At the GGA-PBEsol level, Al2TaNbO8 (No. 8) shows a cell volume of 282.8 Å³ and a number of formula units Z of 2.

According to r²SCAN, TiGeRuO6 (No. 7) has a cell volume of 723.6 Å³ and a number of atoms in the cell of 72.

According to PET-OMAD-S+D3(BJ) (machine-learned potential), In2AlAs3 (No. 20) has a cell volume (Z = 4) of 611.5 Å³ and a volume per atom of 25.48 Å³.

According to GGA-PBEsol, marcasite-type RuAs2 (Pnnm) has a cell volume (6 atoms) of 99.43 Å³ and a volume per atom of 16.57 Å³.